Simulation summary

With r²SCAN+D3(BJ), we obtain for orthorhombic BrCl3Zr (Pmn21) (constrained to the SnCl3Br lattice) a lowest Γ-point phonon frequency excluding acoustic modes (imaginary reported as negative) of 35.80 1/cm.
With PET-OMAD-S (machine-learned potential), we obtain for Cu2ZrS3 (C2/m) a lowest Γ-point phonon frequency excluding acoustic modes (imaginary reported as negative) of 18.88 1/cm.
With PBEsol, we obtain for tetragonal In2O5Pb2 (P4/mmm) a lowest Γ-point phonon frequency excluding acoustic modes (imaginary reported as negative) of -165.0 1/cm.
With PET-OMat-S (machine-learned potential), we obtain for trigonal Au2La2PSb (P3m1) a lowest Γ-point phonon frequency excluding acoustic modes (imaginary reported as negative) of 60.51 1/cm.
Calculations on orthorhombic CuMoPtTi (Pmmm) with PBEsol yield a lowest Γ-point phonon frequency excluding acoustic modes (imaginary reported as negative) of 119.0 1/cm, a dimensionless electron–phonon coupling λel-ph of 0.474 and an electronic mean free path ℓ at 300 K of 5.249 nm.
With PET-OMat-S (machine-learned potential), we obtain for D019 Co3W (ε_[0001] = -2%, uniaxial) a lowest Γ-point phonon frequency excluding acoustic modes (imaginary reported as negative) of 108.5 1/cm.
With PET-MAD-S 1.6 (machine-learned potential), we obtain for orthorhombic BaN3V (Cmcm) (at 8 GPa) a lowest Γ-point phonon frequency excluding acoustic modes (imaginary reported as negative) of -118.0 1/cm.
Calculations on monoclinic Br2GaI (C2/m) (at 2 GPa) with HSE06+D3 yield a lowest Γ-point phonon frequency excluding acoustic modes (imaginary reported as negative) of 17.03 1/cm.
Calculations on trigonal F2O6P2Zr (P-3m1) with HSE06+D3 yield a lowest Γ-point phonon frequency excluding acoustic modes (imaginary reported as negative) of 51.10 1/cm.
Calculations on LaFe2Si2 (I4/mmm) with HISS yield a lowest Γ-point phonon frequency excluding acoustic modes (imaginary reported as negative) of 135.6 1/cm.
With r2SCAN, we obtain for GaIn3As4 (P-3m1) (+3% shear strain between [1-100] and [0001]) a lowest Γ-point phonon frequency excluding acoustic modes (imaginary reported as negative) of 35.52 1/cm.
Calculations on W2MoS6 (Cm) (+2.4% biaxial strain in the (001) plane) with GFN1-xTB (tight binding) (remark: doubtful: it relaxed to a cell whose proportions differ from the given one's by over 8%) yield a lowest Γ-point phonon frequency excluding acoustic modes (imaginary reported as negative) of 91.79 1/cm.
Calculations on orthorhombic Cu5Nb (Cmmm) with MACE-MPA-0 (machine-learned potential) yield a lowest Γ-point phonon frequency excluding acoustic modes (imaginary reported as negative) of -60.54 1/cm.
With PET-OMAD-S (machine-learned potential), we obtain for tetragonal MoRh6Sn (P4/mmm) a lowest Γ-point phonon frequency excluding acoustic modes (imaginary reported as negative) of 124.3 1/cm.
With MACE-MPA-0 (machine-learned potential), we obtain for hexagonal C2VZr (P63/mmc) (remark: doubtful: it relaxed to a cell whose proportions differ from the given one's by over 8%) a lowest Γ-point phonon frequency excluding acoustic modes (imaginary reported as negative) of 135.9 1/cm.
With PBEsol, we obtain for CrVO4-type InPO4 (Cmcm) a lowest Γ-point phonon frequency excluding acoustic modes (imaginary reported as negative) of 85.31 1/cm, a direction-averaged lattice contribution to the thermal conductivity at 300 K of 9.004 W m-1 K-1 and an isotropic average of the lattice thermal conductivity tensor at 300 K in the absence of isotopic disorder of 9.013 W m-1 K-1.
With PBEsol, we obtain for ZrVC (C2/m) a lowest Γ-point phonon frequency excluding acoustic modes (imaginary reported as negative) of 164.4 1/cm, a dimensionless electron–phonon coupling λel-ph of 0.401 and an electronic mean free path ℓ at 300 K of 3.879 nm.
Calculations on TaPd2Zn (P4/mmm) with HSE06 yield a lowest Γ-point phonon frequency excluding acoustic modes (imaginary reported as negative) of 112.5 1/cm.
Calculations on monoclinic S6SnTiZr (Cm) (-0.8% equibiaxial strain in (001)) with rVV10 yield a lowest Γ-point phonon frequency excluding acoustic modes (imaginary reported as negative) of -51.83 1/cm.
With PBEsol, we obtain for Ta3ZrW2 (P4/mmm) (on the lattice of Ta3NbW2) a lowest Γ-point phonon frequency excluding acoustic modes (imaginary reported as negative) of 66.90 1/cm.
With PBEsol, we obtain for monoclinic HfTa4 (C2/m) a lowest Γ-point phonon frequency excluding acoustic modes (imaginary reported as negative) of 54.19 1/cm.
Calculations on B5N3PAs (Imm2) with PBEsol yield a lowest Γ-point phonon frequency excluding acoustic modes (imaginary reported as negative) of 157.7 1/cm, a direction-averaged lattice contribution to the thermal conductivity at 300 K of 88.57 W m-1 K-1 and an isotropic average of the lattice thermal conductivity tensor at 300 K in the absence of isotopic disorder of 93.08 W m-1 K-1.
Calculations on tetragonal magnesium dicarbide (P42/mnm) with r²SCAN+rVV10 yield a lowest Γ-point phonon frequency excluding acoustic modes (imaginary reported as negative) of -107.7 1/cm.
Calculations on rhombohedral Cd2MgSn2Te5 (R-3m) with PBEsol yield a lowest Γ-point phonon frequency excluding acoustic modes (imaginary reported as negative) of 33.85 1/cm.
With MACE-MPA-0 (machine-learned potential), we obtain for trigonal NVZr (P3m1) a lowest Γ-point phonon frequency excluding acoustic modes (imaginary reported as negative) of 90.01 1/cm.
With PET-OMat-S (machine-learned potential), we obtain for orthorhombic BiCu2Hg (Pmmn) a lowest Γ-point phonon frequency excluding acoustic modes (imaginary reported as negative) of 13.32 1/cm.
With SevenNet-0 (machine-learned potential), we obtain for tetragonal Ca3OsSc2 (P4/mmm) a lowest Γ-point phonon frequency excluding acoustic modes (imaginary reported as negative) of 20.62 1/cm.
Calculations on MgCdZnTe3 (R3m) with SevenNet-l3i5+D3(BJ) (machine-learned potential) yield a lowest Γ-point phonon frequency excluding acoustic modes (imaginary reported as negative) of 24.51 1/cm.
Calculations on Nb2Zn (I4/mcm) with BEEF-vdW yield a lowest Γ-point phonon frequency excluding acoustic modes (imaginary reported as negative) of 89.92 1/cm.
Calculations on rhombohedral tetraaluminium tricarbide with PBEsol yield a lowest Γ-point phonon frequency excluding acoustic modes (imaginary reported as negative) of 167.9 1/cm, an average high-frequency dielectric constant of 8.094, a polarization-averaged long-wavelength refractive index of 2.845 and a birefringence (ne − no) of 0.241. Measurements on it find a refractive index of 2.7 (at 589 nm, single value).
Calculations on tetragonal B2NP (P-4m2) with vdW-DF3-opt2 yield a lowest Γ-point phonon frequency excluding acoustic modes (imaginary reported as negative) of 409.1 1/cm.
Calculations on orthorhombic Au2BaP4 (Fddd) (-1% equibiaxial strain in (010)) with HISS yield a lowest Γ-point phonon frequency excluding acoustic modes (imaginary reported as negative) of 25.02 1/cm.